First-principles data

[PBEsol+DMFT] Mg6FeGe2 in P-62m, No. 189, -1.5% biaxial strain in the (11-20) plane: Sommerfeld coefficient γ = 107.73 mJ/(mol K²)
[PBEsol+DMFT] AlCo4Nb3 in P4/mmm, No. 123: Sommerfeld coefficient γ = 16.448 mJ/(mol K²)
[PBEsol+DMFT] MnB in Cmcm, No. 63, +1.6% biaxial strain in the (010) plane, other dimensions held: Sommerfeld coefficient γ = 22.54 mJ/(mol K²); vs experimental value: unstrained MnB (Pnma): Sommerfeld coefficient 5.48 mJ/(mol K²)
[PBEsol+DMFT] Zn2CrWN4 in P3m1, 1 + 1 superlattice: Sommerfeld coefficient γ = 2.856 mJ/(mol K²)